DFT results

Ni₂O₅P (space group No. 141) by r²SCAN -> cell volume V (32 atoms) 329.3 Å³, volume per atom 10.29 Å³
Ta₅Si₃B (space group No. 193) by r²SCAN -> cell volume V 261.5 Å³, number of formula units Z 2, volume per atom 14.53 Å³
Mg₄HgSn₃S₆Te₂ (space group No. 107) by r²SCAN -> cell volume V 785.3 Å³, number of formula units Z 2
LiCuInAlS4 (space group I-4) by vdW-DF2 -> cell volume V (16 atoms) 352.4 Å³, volume per atom 22.03 Å³